First-principles data

Ga3PO7 in No. 160, using the Al3PO7 cell parameters | HSE06+BSE | refractive index at λ = 589 nm from the Bethe–Salpeter equation: 1.784
Mg2GaAl3O8 in No. 160, +1.2% biaxial strain parallel to (10-10) | G0W0+BSE | refractive index at λ = 589 nm from the Bethe–Salpeter equation: 1.773
BeZnSe2 in No. 31 | HSE06+BSE | refractive index at λ = 589 nm from the Bethe–Salpeter equation: 2.770
Al2B3N5 in No. 160, -2.25% biaxial strain parallel to (0001) | HSE06+BSE | refractive index at λ = 589 nm from the Bethe–Salpeter equation: 2.135